First-principles data

PBEsol run on Mo4CP2 (space group P-62m) finished: cell volume V = 274.2 Å³, number of atoms in the cell = 21, volume per atom = 13.06 Å³
r2SCAN run on Sr5W3O14 (space group Aea2) finished: cell volume (Z = 4) = 1263 Å³, volume per atom = 14.35 Å³
r2SCAN run on chalcopyrite magnesium silicon arsenide finished: volume of the unit cell (16 atoms) = 374.2 Å³, volume per atom = 23.39 Å³
PBE run on WTiO4 (space group I-4m2) finished: unit-cell volume (Z = 2) = 134.4 Å³
HSE06+D3 run on Cs2LiGaAs2 (space group Ibam) finished: cell volume V (Z = 4) = 645.8 Å³
HSE06 run on Ca2Pd4SiGeAs2 (space group Amm2) finished: cell volume = 368.1 Å³, number of formula units Z = 2
r2SCAN run on Sc6In2O (space group P-3m1) finished: conventional cell volume = 181.3 Å³, number of formula units Z = 1, volume per atom = 20.14 Å³
r2SCAN run on Nb4N5 (space group P-4m2) finished: conventional cell volume = 95.85 Å³, number of formula units Z = 1
CHGNet 0.3.0 (machine-learned potential) run on LiIn (space group Pm-3m) finished: unit cell volume = 39.29 Å³, number of formula units Z = 1, volume per atom = 19.65 Å³
r2SCAN run on antiperovskite Sc3InN finished: unit cell volume (5 atoms) = 88.39 Å³
r2SCAN run on IrCuAl2 (space group P4mm) finished: cell volume = 54.70 Å³, number of atoms in the cell = 4
r2SCAN run on ScGaO3 (space group P6_3/mmc) finished: volume of the unit cell (Z = 2) = 109.9 Å³, volume per atom = 10.99 Å³